First-principles data

According to vdW-DF2, tetragonal Al2PtV (space group P4/mmm) has a softest optical mode frequency at q = 0 (negative if unstable) of 107.2 1/cm. At the r²SCAN level, orthorhombic Ga4Zn2InMgBa2 (space group C222) (under biaxial strain of -1.5% in the (001) plane, other dimensions fixed) shows a softest optical mode frequency at q = 0 (negative if unstable) of 57.56 1/cm. According to r²SCAN, Cu2HgSnSe3Te (space group Cm) has a softest optical mode frequency at q = 0 (negative if unstable) of 34.42 1/cm. At the HSE06 level, tetragonal Ga3BP4 (space group P-4m2) (+0.75% (001) biaxial strain) shows a softest optical mode frequency at q = 0 (negative if unstable) of 95.12 1/cm. According to r²SCAN, triclinic Ru2W (space group P-1) has a softest optical mode frequency at q = 0 (negative if unstable) of 41.06 1/cm. According to HSE06, triclinic WSr2CO6 (space group P-1) has a softest optical mode frequency at q = 0 (negative if unstable) of -665.6 1/cm. According to MACE-MPA-0 (machine-learned potential), ScPt2Zn (space group I4/mmm) (-1.5% uniaxial strain along [100]) has a softest optical mode frequency at q = 0 (negative if unstable) of 89.67 1/cm. According to r²SCAN, Hg3CdS2Se2 (space group Cmm2) has a softest optical mode frequency at q = 0 (negative if unstable) of 13.63 1/cm. At the EAM (force field) level, monoclinic WMoTa10 (space group C2/m) (under biaxial strain of +1.5% in the (001) plane, other dimensions fixed) shows a softest optical mode frequency at q = 0 (negative if unstable) of 72.99 1/cm. At the SevenNet-l3i5 (machine-learned potential) level, trigonal ZnCo3Mn5V3 (space group P3m1) shows a softest optical mode frequency at q = 0 (negative if unstable) of 21.59 1/cm. According to PBEsol, In2Ga2P3As (space group R3m) has a softest optical mode frequency at q = 0 (negative if unstable) of 38.01 1/cm. According to MACE-MPA-0 (machine-learned potential), tetragonal Ti2ZrLuP2 (space group I4mm) (-0.75% (001) biaxial strain) has a softest optical mode frequency at q = 0 (negative if unstable) of 119.8 1/cm. According to PBEsol, Li2TlGaTe4 (space group I-4) (+1% uniaxial strain along [001]) has a softest optical mode frequency at q = 0 (negative if unstable) of 34.78 1/cm. At the GFN1-xTB (tight binding) level, ε-Ti2N (space group P42/mnm) (-3% biaxial strain in the (110) plane) shows a softest optical mode frequency at q = 0 (negative if unstable) of -135.0 1/cm. According to PBEsol, tetragonal platinum(II) sulfide (space group P42/m) has a softest optical mode frequency at q = 0 (negative if unstable) of 69.89 1/cm. According to vdW-DF-cx, orthorhombic Ni2Nb (space group Immm) (under biaxial strain of +3.6% in the (001) plane, other dimensions fixed) (remark: doubtful: the differences between the cells may be largely numerical noise or rounding) has a softest optical mode frequency at q = 0 (negative if unstable) of 146.8 1/cm.